boron nitride (P-6m2), (0001) plane strained biaxially by -4.5%
functional: rev-vdW-DF2
remark: doubtful
lattice constant c: 6.501 Å
measured: unstrained BN (α-BN, graphite type, P-6m2): a = 2.504, c = 6.674 Å

HfSSe (P3m1), two-dimensional crystal, 3-layer
functional: rVV10
surface ionization energy: 5.81 eV

zinc-blende lithium iodide
functional: PBEsol+SOC
remark: doubtful: it includes the strain energy of another functional's geometry
formation energy: -1.35 eV/atom
measured: LiI (NaCl type, Fm-3m): formation enthalpy -64.6 kcal/mol, or -1.4 eV/atom (298 K)

lanthanum yttrium oxide (P3m1)
functional: DFT (PBEsol)
static dielectric constant: 21.7
measured: LaYO3 (Pnma): static permittivity 29 (film, La2O3 and Y2O3 combined 1:1)

BaCd (Pm-3m)
functional: PET-OMAD-S (machine-learned potential)
longitudinal speed of sound in a polycrystal: 2.647 km/s
transverse speed of sound in a polycrystal: 1.500 km/s
elastic Debye temperature: 150.7 K

CdI2-type tin(IV) selenide
functional: PBE+D3(BJ)
shear modulus (Hill average): 19.59 GPa
Young's modulus (Hill average): 49.38 GPa
elastic constant C11: 102.8 GPa
elastic constant C12: 28.36 GPa
elastic constant C13: 17.96 GPa

Cu2CoAl (P-3m1)
functional: DFT (r2SCAN)
calculated band gap: 0.00 eV

ReAlGe (I4mm)
functional: DFT (r2SCAN)
density: 11.13 g/cm³
energy above competing phases: -23 meV/atom
cohesive energy: 5.27 eV/atom

La2H2Se (P-3m1)
functional: DFT (r2SCAN)
root-mean-square Fermi velocity: 5.60 10⁵ m/s
ratio of the middle to the lowest plasma frequency: 1.0

Au2PdSn (P-6m2)
functional: MACE-MPA-0 (machine-learned potential)
remark: without LO-TO splitting
highest zone-center phonon frequency: 151 cm-1

KAgF6 (R-3)
functional: DFT (r2SCAN)
density: 3.77 g/cm³
energy above competing phases: -29 meV/atom
cohesive energy: 2.63 eV/atom

MgZnSi2O6 (C2/c)
functional: DFT (r2SCAN)
volume: 10.9 Å³/atom

CsLiMn2As2 (P4mm)
functional: r2SCAN+rVV10
density: 4.43 g/cm³
energy above competing phases: 35 meV/atom
cohesive energy: 3.22 eV/atom

Cs2LiLuI6 (Fm-3m)
functional: hybrid DFT (HSE06)
calculated least direct gap: 4.26 eV

barium iodide (P4/nmm)
functional: hybrid DFT (HSE06)
net magnetic moment: 0.00 μB/atom

BaMn2O2(AsO4) (I4mm)
functional: DFT (r2SCAN)
density: 5.80 g/cm³
energy above competing phases: 206 meV/atom
cohesive energy: 4.84 eV/atom
states at Fermi level: 0.07 per eV per atom

Al3PAs2 (I-4m2)
functional: PBE+D3
remark: doubtful: it includes the strain energy of another functional's geometry
formation energy: -0.53 eV/atom

Ho2O2(CN2) (P-3m1)
functional: DFT (r2SCAN)
volume: 13.6 Å³/atom

WBeB (P-6m2)
functional: DFT (r2SCAN)
density: 12.21 g/cm³
energy above competing phases: 57 meV/atom
cohesive energy: 6.27 eV/atom
states at Fermi level: 0.25 per eV per atom

ordered In0.5Ga0.5Se (R3m), (0001) plane strained biaxially by -1.6%
functional: PBE+D3(BJ)
lowest optical phonon at the zone centre (negative if imaginary): 45.78 cm⁻¹

RbPaS3 (Cmcm)
functional: DFT (r2SCAN)
density: 4.76 g/cm³
energy above competing phases: 9 meV/atom
cohesive energy: 4.98 eV/atom

cesium calcium chloride (Cmmm), Lu incorporated on the Ca sublattice, 1 in every 6, with -1.5% equibiaxial strain parallel to (110) in the ordered crystal's frame
functional: DFT (r2SCAN)
remark: doubtful: it includes the strain energy of another functional's geometry
substitution energy: 2.74 eV

La2GeI2 (R-3m)
functional: r2SCAN, averaged at 300 K
mean hole mass: 1.21 mₑ

Th2GeWN6 (R3)
functional: TASK
calculated excess of the least direct gap over the band gap in TASK: 0.13 eV